Within r2SCAN meta-GGA, CsCl-type LaCd (Pm-3m) is found to have a unit-cell volume (2 atoms) of 60.79 Å³. Within r2SCAN meta-GGA, CoNiTa4 (Cccm) is found to have a volume of the unit cell of 369.7 Å³ and a number of atoms in the cell of 24. Rb2KInF6 (Fm-3m) was studied in SevenNet-l3i5 (machine-learned potential), where its cell volume V (Z = 4) equals 805.9 Å³ and its volume per atom equals 20.15 Å³. ordered Sn0.25Ge0.25Si0.5O2 (Pm) was studied in rigid-ion Morse (force field), where its unit-cell volume equals 113.5 Å³, its number of atoms in the cell equals 12 and its volume per atom equals 9.458 Å³. KNb3O8 (Cmcm) was studied in SCAN, where its unit cell volume equals 718.6 Å³, its number of atoms in the cell equals 48 and its volume per atom equals 14.97 Å³. Ag2Cu3Ta (P4mm) was studied in HSEsol+SOC, where its conventional cell volume (Z = 1) equals 85.70 Å³. Within r2SCANh, OsTi2 (P-3m1) is found to have a volume of the unit cell of 45.63 Å³ and a number of formula units Z of 1. Within r2SCAN meta-GGA, Mo6AgC (R-3m) is found to have a volume of the unit cell (hexagonal axes) of 362.6 Å³, a number of atoms in the cell of 24 and a volume per atom of 15.11 Å³. La3LuSe6 (Pnnm) was studied in DFT (PBE), where its unit cell volume equals 1103 Å³ and its number of atoms in the cell equals 40. Within DFT (PBEsol), ScAlSiO (R-3m) is found to have a volume of the conventional unit cell (hexagonal axes, Z = 6) of 377.4 Å³. Br3ClIn2Pd (Amm2) was studied in DFT-LDA, where its volume of the unit cell equals 405.1 Å³, its number of atoms in the cell equals 14 and its volume per atom equals 28.93 Å³. AlAsInP (Cm) was studied in HSE06 hybrid DFT, where its unit cell volume equals 385.7 Å³ and its number of formula units Z equals 4. CaCl6In2Pb (R3) was studied in DFT (PBEsol), where its unit cell volume (hexagonal axes) equals 926.6 Å³ and its number of atoms in the cell equals 30. Ge2La2Ni3PtSi2 (I212121) was studied in HSE06 hybrid DFT, where its unit cell volume (Z = 4) equals 677.5 Å³. Th3UN6 (R-3) was studied in r2SCAN meta-GGA, where its unit cell volume (hexagonal axes) equals 1031 Å³ and its number of formula units Z equals 6. AlO3Rh (R-3) was studied in r2SCAN meta-GGA, where its cell volume V (hexagonal axes) equals 288.6 Å³ and its number of atoms in the cell equals 30. Within N12, BaO3Sr3 (R3m) is found to have a unit cell volume (hexagonal axes, Z = 3) of 569.6 Å³. Al5Mo (R-3c) was studied in r2SCAN meta-GGA, where its volume of the conventional unit cell (hexagonal axes, 36 atoms) equals 545.6 Å³. Within r2SCAN meta-GGA, stannite-type CuGaS4Zn2 is found to have a cell volume of 305.4 Å³ and a number of atoms in the cell of 16. CoFe5 (P-3m1) was studied in MACE-MPA-0 (machine-learned potential), where its cell volume V equals 70.87 Å³ and its number of formula units Z equals 1. CdSe2Zn (P-4m2) was studied in MACE-MPA-0 (machine-learned potential), where its volume of the conventional unit cell equals 107.2 Å³ and its number of formula units Z equals 1. Within r2SCAN+D4, F31Ge16P (P1) is found to have a unit cell volume of 767.0 Å³ and a number of atoms in the cell of 48. Within DFT-LDA, zinc blende BP (F-43m) is found to have a volume of the unit cell (8 atoms) of 91.04 Å³ and a volume per atom of 11.38 Å³. Cu3MnPd4 (P4/mmm) was studied in DFT-LDA, where its volume of the conventional unit cell (Z = 1) equals 102.6 Å³.